Task: estimate the HISS+SOC result for Ba4P2O in #64.
Answer: unit cell volume 882.6 Å³, number of atoms in the cell 28 and volume per atom 31.52 Å³

Q: What does r2SCAN+rVV10 give for BaSn5S6 in #4?
A: The volume of the unit cell (Z = 2) is 612.2 Å³ and the volume per atom is 25.51 Å³.

Task: estimate the r2SCAN-L result for CaLaRu2Sn2 in #99.
Answer: cell volume V (6 atoms) 147.4 Å³

Q: What does optB88-vdW give for fluorite zirconia?
A: The cell volume (12 atoms) is 134.5 Å³.

Q: What does GGA-PBE give for hexagonal lanthanum oxide in #164?
A: The volume of the unit cell is 82.88 Å³, the number of atoms in the cell is 5 and the volume per atom is 16.58 Å³.

Task: estimate the MACE-MPA-0 (machine-learned potential) result for BaCa3Se4 in Cmmm.
Answer: volume of the unit cell 470.6 Å³ and number of atoms in the cell 16

Q: What does r²SCAN give for Ba2BiNbO6 in #148?
A: The volume of the conventional unit cell (hexagonal axes) is 473.4 Å³ and the number of formula units Z is 3.

Q: What does r²SCAN give for AgHgPS4 in Pc?
A: The volume of the conventional unit cell (Z = 2) is 312.8 Å³.

Q: What does GGA-PBEsol give for PbHfS3 in #221?
A: The volume of the unit cell (5 atoms) is 118.3 Å³.

Task: estimate the GGA-PBEsol result for Cs2AgAuTe2 in #187.
Answer: conventional cell volume (Z = 1) 214.2 Å³

Task: estimate the PET-MAD-S 1.6 (machine-learned potential) result for WMo2 in #2.
Answer: cell volume (6 atoms) 95.26 Å³ and volume per atom 15.88 Å³

Task: estimate the GGA-PBE result for AuCu3-type YIn3.
Answer: volume of the conventional unit cell 100.7 Å³ and number of atoms in the cell 4